Task: estimate the r2SCAN+rVV10 result for cinnabar-type mercury(II) selenide (absolute temperature 300 K).
Answer: lattice thermal conductivity κL 0.66 W/m-K, isotope-pure lattice thermal conductivity (LTC) 0.66 W/m-K, lattice thermal conductivity κL for 100 nm grains 0.57 W/m-K, phonon thermal diffusivity 0.43 mm²/s, isochoric heat capacity Cv 1.54 MJ/(m³ K) and heat-capacity-weighted anharmonic linewidth (% of frequency) 4.1
When HgSe (F-43m) is measured, the thermal conductivity is 0.01 W/(cm K) (300 K, lattice part).